Computed values

1. LaYFe10 intermetallic in #47: r2SCAN volume of the conventional unit cell 185.4 Å³, number of formula units Z 1, volume per atom 15.45 Å³
2. indium scandium oxide In3ScO6 in #146: PBE volume of the conventional unit cell (hexagonal axes, 30 atoms) 393.8 Å³
3. face-centered cubic Pd: PBE volume of the conventional unit cell 61.23 Å³, number of atoms in the cell 4
4. Pd6AgGa intermetallic in #123: r2SCAN volume of the conventional unit cell 120.4 Å³, number of formula units Z 1, volume per atom 15.05 Å³
5. potassium lead bismuth antimonide K4Pb2BiSb3 in #8: HSE06 volume of the conventional unit cell 856.8 Å³, number of atoms in the cell 20
6. lanthanum yttrium copper germanide LaY2Cu4Ge4 in #71: r2SCAN volume of the conventional unit cell 401.7 Å³, number of formula units Z 2, volume per atom 18.26 Å³
7. SrIr2O6 in P-31m: r2SCAN volume of the conventional unit cell (Z = 1) 126.5 Å³, volume per atom 14.05 Å³
8. Cd2SSe in #9: SevenNet-0 (machine-learned potential) volume of the conventional unit cell 897.9 Å³, number of formula units Z 8, volume per atom 28.06 Å³